DFT results

- Al2CS (P-4m2), F_S defect: r²SCAN with HSE06 band edges trap level Et − Ev (+/0) 1.15 eV, trap depth Ec − Et (+/0) 0.04 eV